Calculated properties

1. Ag2CuAl in Pmmm, orthorhombic: GGA-PBEsol density of states within about 0.2 eV of the Fermi level 0.277 states/eV per atom, mean Fermi velocity 11.09 10⁵ m/s, shear modulus (Hill average) 31.83 GPa, Young's modulus (Hill average) 88.01 GPa, Poisson's ratio (Hill average) 0.382, longitudinal speed of sound in a polycrystal 4.424 km/s
2. Sc3Zn2Cd in P4/mmm, on the lattice of Sc3Zn2In: HSEsol density of states within about 0.2 eV of the Fermi level 0.628 states/eV per atom
3. Zn4S2SeTe in P4mm: SCAN+rVV10 (remark: doubtful: the cell isn't fully relaxed) density of states within about 0.2 eV of the Fermi level 0.101 states/eV per atom
4. Y3Co2Ga in P4/mmm, tetragonal, -0.75% biaxial strain in the (001) plane: LDA (VWN) density of states within about 0.2 eV of the Fermi level 0.669 states/eV per atom, spin polarisation near the Fermi level 3.99 %, largest spin moment on one atom 0.571 μB
5. CSi5 in P3m1, trigonal: r²SCAN density of states within about 0.2 eV of the Fermi level 0.069 states/eV per atom
6. La2V2C3 in C2/m, monoclinic: rMS-RPBEl density of states within about 0.2 eV of the Fermi level 0.607 states/eV per atom
7. SrAgIn2Ge in I4mm, tetragonal: r²SCAN density of states within about 0.2 eV of the Fermi level 0.207 states/eV per atom, Drude plasma energy (mean over directions) 4.096 eV, Drude plasma energy (in the basal plane) 4.793 eV, Drude plasma energy (along c) 2.094 eV, resistivity times mean free path, ρλ (mean over directions) 28.23 10⁻¹⁶ Ω m², resistivity times mean free path, ρλ (in the basal plane) 20.93 10⁻¹⁶ Ω m²
8. B2 ruthenium aluminide in Pm-3m, cubic, +1.5% shear strain between [001] and [110]: AM05 density of states within about 0.2 eV of the Fermi level 0.771 states/eV per atom, mean Fermi velocity 5.700 10⁵ m/s, energy relative to the unstrained cell 1.324 meV/atom, shear stress 2.153 GPa
9. AgAuSn8 in C222, +2% biaxial strain in the (100) plane, other dimensions held: r²SCAN (remark: doubtful) density of states within about 0.2 eV of the Fermi level 0.429 states/eV per atom, energy relative to the unstrained cell 7.934 meV/atom
10. Nb3Ir in Pm-3n, cubic: HSE06 density of states within about 0.2 eV of the Fermi level 0.397 states/eV per atom
11. Y2ZrC3 in P-3m1, trigonal: optB86b-vdW density of states within about 0.2 eV of the Fermi level 0.626 states/eV per atom
12. Mg4ScAg in P4/mmm, tetragonal: SCAN density of states within about 0.2 eV of the Fermi level 0.635 states/eV per atom
13. V2Ru3 in I4/mmm, tetragonal: r²SCAN density of states within about 0.2 eV of the Fermi level 0.776 states/eV per atom
14. TiMoPtSi3 in Amm2, -1.2% uniaxial strain along [001]: mBEEF density of states within about 0.2 eV of the Fermi level 0.475 states/eV per atom
15. TiPtPdZn in I-4m2, tetragonal: revTPSS density of states within about 0.2 eV of the Fermi level 0.595 states/eV per atom, mean Fermi velocity 1.671 10⁵ m/s
16. Sr3Ni3Ga4 in R3m, (11-20) surface, 20.5 Å film: HSE06 density of states within about 0.2 eV of the Fermi level 0.336 states/eV per atom
17. BaIr2Ga5 in Immm, orthorhombic, +4.5% shear strain between [001] and [100]: r2SCAN+D3(BJ) density of states within about 0.2 eV of the Fermi level 0.404 states/eV per atom, energy relative to the unstrained cell 4.037 meV/atom, shear stress 1.441 GPa
18. TiVCrMn (110) in F-43m, cubic, 8.2 Å film: LDA density of states within about 0.2 eV of the Fermi level 1.326 states/eV per atom
19. Sr2CoOsO6 in I4/m: GGA-PBEsol density of states within about 0.2 eV of the Fermi level 0.824 states/eV per atom, spin polarisation near the Fermi level 18.52 %, shear modulus (Hill average) 30.65 GPa, Young's modulus (Hill average) 86.40 GPa, elastic constant C11 237.2 GPa, elastic constant C12 87.78 GPa
20. NbNi4Co in F-43m, cubic: GGA-PBEsol density of states within about 0.2 eV of the Fermi level 0.863 states/eV per atom, spin polarisation near the Fermi level -38.91 %, shear modulus (Hill average) 121.1 GPa, Young's modulus (Hill average) 310.0 GPa, elastic constant C11 377.8 GPa, elastic constant C12 163.4 GPa
21. Ta5NbMo6 (001) in Immm, orthorhombic, 6.8 Å film: HSE12s density of states within about 0.2 eV of the Fermi level 0.892 states/eV per atom
22. Sc4CS2 in Cmmm, on the lattice of Y4CS2: r²SCAN density of states within about 0.2 eV of the Fermi level 0.765 states/eV per atom
23. Hf2ZrTiSi4 in Pm, monoclinic: BLYP density of states within about 0.2 eV of the Fermi level 0.274 states/eV per atom
24. HfRuIr6 in P4/mmm, tetragonal: HSE06 density of states within about 0.2 eV of the Fermi level 0.611 states/eV per atom
25. YOs3B2 in P6/mmm, hexagonal: HSE12s density of states within about 0.2 eV of the Fermi level 0.467 states/eV per atom
26. EuPtGe (001) in P213, cubic, 9.7 Å film: GGA-PBEsol density of states within about 0.2 eV of the Fermi level 2.213 states/eV per atom, spin polarisation near the Fermi level 79.36 %, largest spin moment on one atom 6.799 μB
27. Cs2KNiF6 in Fm-3m, cubic: r²SCAN density of states within about 0.2 eV of the Fermi level 0.536 states/eV per atom, spin polarisation near the Fermi level 100 %, largest spin moment on one atom 0.952 μB
28. NbTaGe in P4/nmm, tetragonal: rSCAN density of states within about 0.2 eV of the Fermi level 0.491 states/eV per atom
29. CdSe2 in Fm-3m: vdW-DF3-opt1 density of states within about 0.2 eV of the Fermi level 0.754 states/eV per atom, mean Fermi velocity 7.012 10⁵ m/s
30. MnCo7 in Fm-3m, cubic, at 9 GPa: r²SCAN density of states within about 0.2 eV of the Fermi level 0.594 states/eV per atom, spin polarisation near the Fermi level -54.66 %, largest spin moment on one atom 3.276 μB
31. MgLaAl2 in P4/mmm: optB88-vdW density of states within about 0.2 eV of the Fermi level 0.459 states/eV per atom
32. Nb5WSn2 in P-4m2, tetragonal: HISS+SOC density of states within about 0.2 eV of the Fermi level 0.657 states/eV per atom